DFT results

Calculations on an a-SiO2/largely crystalline HfO2 stack with a dipole layer of 75% Sn/25% Li oxide with r2SCAN (remark: a learned potential made the glass) yield a ΔVT of -0.307 V, a thickness added by the inserted layer of 2.293 angstrom and an energy relative to the crystalline oxide, normalised per cation of 0.380 eV.
Calculations on PrNi2Bi2 in P4/nmm, #129 with r2SCAN yield an imaginary part of the interband dielectric function at 0.5 eV of 77, an imaginary part of the interband dielectric function at 0.75 eV of 45, an imaginary part of the interband dielectric function at 1 eV of 32, an imaginary part of the interband dielectric function at 1.25 eV of 19, an imaginary part of the interband dielectric function at 1.5 eV of 20 and an imaginary part of the interband dielectric function at 2 eV of 18.
Calculations on Li3PaSe4 in P2/c, #13 with r2SCAN yield an enthalpy of formation of -1.52 eV atom⁻¹.
Calculations on Cs3CdBr5 in I4/mcm, #140 with HSE06 yield a calculated largest Eg near the Fermi energy of 4.331 eV and a calculated HOMO-LUMO energy gap ΔEHL of 4.331 eV.
With r2SCAN, we obtain for Nb11Ta in Cmmm, #65 (at 3 GPa) (remark: doubtful: the k-mesh, or the interpolation on it, may be too coarse) a cell parameter a of 4.656 angstrom, a b lattice parameter of 13.93 angstrom, a minimum first-shell coordination distance d_min of Nb of 2.826 angstrom and a maximum distance from Nb to its first-shell neighbors of 2.854 angstrom.
Calculations on MnCo2 in P-3m1, #164 with r2SCAN yield a % change in a per 1% change in cell volume of 0.32 and a percentage lattice strain Δc/c at 1% volume dilatation of 0.35.
With r²SCAN+rVV10, we obtain for Na6SrI8 in Fm-3m, #225 an average Na Bader charge of 0.87 e, an average Sr Bader charge of 1.53 e and an average I Bader charge of -0.84 e.
Calculations on tetragonal NbP(001) deposited on Mn5Si3-type Y5Si3(10-10) with r²SCAN+rVV10 yield a shortest distance across the interface of 2.60 angstrom and a junction contact potential of 0.0420 eV.
Calculations on WSi2/Cd2SeTe(001) with r²SCAN with HSE06 band edges (remark: this method failed a lab check: a barrier's change between two contacts on one III–V crystal; this method failed a lab check: a barrier's change between two nitrides or other such compounds on Si or Ge) yield a p-type barrier height of 1.07 eV.
Calculations on ordered MgPb2S2.5Se0.5 in Pmm2, #25 with PBEsol yield an electron band mass of 0.23 mₑ.
With OFR2, we obtain for MgPt2Ga in P4/mmm (remark: doubtful) a ⟨vF⟩ of 10.18 10⁵ m/s.
With r²SCAN+rVV10, we obtain for P-6m2 WN(0001) on Cmce Ga(001) a work of separation (WoS) of 3.81 J m⁻², a shortest distance across the interface of 2.61 angstrom and a junction contact potential of 1.03 eV.
With G0W0@r²SCAN, we obtain for CuMnVO4 in Cmcm, #63 (start: r²SCAN) a fundamental gap from single-shot GW on top of r²SCAN of 2.13 eV, a minimum direct quasiparticle gap within a single spin channel (G_0W_0, r²SCAN starting point) of 2.24 eV, a splitting between majority- and minority-spin conduction band minima in r²SCAN-based G0W0 of 0.00 eV and a quasiparticle spin splitting of the VB edge in r²SCAN-based G_0W_0 of 0.00 eV.
Calculations on Sc4SiS3 in I4/mmm, #139 with r2SCAN yield a volume of 18.4 Å3/atom.
With r2SCAN, we obtain for K3La2O4 in P-3m1, #164 a theoretical density of 3.81 g/cm³, an E_compound − E_competing phases of 42 meV atom⁻¹, a cohesion energy of 4.92 eV atom⁻¹ and a N(EF) of 0.07 per eV per atom.
With r²SCAN+rVV10, we obtain for CuMnTe2 in P-4m2, #115 a μ0M of 0.43 T and a spin polarization of the density of states at the Fermi level of 100 %.